When AlIn3N6Sc2 (Amm2) is calculated with DFT-PBEsol, the unit-cell volume is 276.8 Å³, the number of formula units Z is 2 and the volume per atom is 11.54 Å³.
We ran DFT-r2SCAN on AlCHf (P6_3/mmc) and found that its unit-cell volume (30 atoms) is 425.4 Å³.
We ran LAK on PdCd (Pm-3m) and found that its unit-cell volume is 37.44 Å³ and its number of atoms in the cell is 2.
We ran r2SCAN+rVV10 on Cd2MgO6Sn3 (P4mm) and found that its unit-cell volume (12 atoms) is 199.3 Å³.
When InO3Sc (Pm-3m) is calculated with revPBE, the unit-cell volume (Z = 1) is 68.32 Å³.
We ran DFT-PBEsol on W5P4 (I4/m) and found that its unit-cell volume is 278.1 Å³ and its number of atoms in the cell is 18.
When AgAu3Cr2Pd2 (Fmmm) is calculated with DFT-HSE06, the unit-cell volume (32 atoms) is 524.9 Å³ and the volume per atom is 16.40 Å³.
When AlVC2 (P63mc) is calculated with optB88-vdW, the unit-cell volume (8 atoms) is 94.58 Å³.
When B2FeLaPt (F222) is calculated with r2SCAN+rVV10, the unit-cell volume (20 atoms) is 290.9 Å³ and the volume per atom is 14.55 Å³.
When AgAuPd4Sn4 (Pm) is calculated with BEEF-vdW, the unit-cell volume (Z = 1) is 207.5 Å³ and the volume per atom is 20.75 Å³.
We ran AM05 on bcc Nb and found that its unit-cell volume is 35.12 Å³ and its number of atoms in the cell is 2.
When CoNi3Si4 (Pmc2_1) is calculated with SevenNet-l3i5 (machine-learned potential), the unit-cell volume (Z = 2) is 193.9 Å³ and the volume per atom is 12.12 Å³.
We ran DFT-r2SCAN on Ca7InNb8F48 (P-1) and found that its unit-cell volume (64 atoms) is 1165 Å³ and its volume per atom is 18.21 Å³.
We ran r2SCAN+rVV10 on Ni2In-type Mg2Si and found that its unit-cell volume (Z = 2) is 116.1 Å³ and its volume per atom is 19.35 Å³.
We ran PBEsol+D3 on AuGaTe2 (I-42d) and found that its unit-cell volume is 472.7 Å³ and its number of formula units Z is 4.
When Zn2STe (P3m1) is calculated with PET-OMat-S (machine-learned potential), the unit-cell volume is 99.24 Å³ and the number of atoms in the cell is 4.
We ran MACE-MPA-0 (machine-learned potential) on KLaO6Zr2 (I-42m) and found that its unit-cell volume is 285.2 Å³ and its number of formula units Z is 2.
When Ba2AgP (R-3m) is calculated with r2SCAN+rVV10, the unit-cell volume (hexagonal axes) is 452.6 Å³ and the number of atoms in the cell is 12.
When AsNb2Rb3Se11 (Cc) is calculated with DFT-r2SCAN, the unit-cell volume (68 atoms) is 2077 Å³.
We ran WC on LiBaAs (P63/mmc) and found that its unit-cell volume is 160.0 Å³ and its number of atoms in the cell is 6.
When L12 Ag3Mg is calculated with DFT-PBEsol, the unit-cell volume is 67.93 Å³ and the number of formula units Z is 1.
We ran DFT-r2SCAN on Ge3Nb4Ti (I4/mcm) and found that its unit-cell volume is 524.8 Å³ and its number of atoms in the cell is 32.
When CrMg3N4 (Pnma) is calculated with DFT-r2SCAN, the unit-cell volume (Z = 4) is 387.8 Å³.
We ran DFT-r2SCAN on GeMgO6SiZn (Cc) and found that its unit-cell volume is 438.8 Å³ and its number of formula units Z is 4.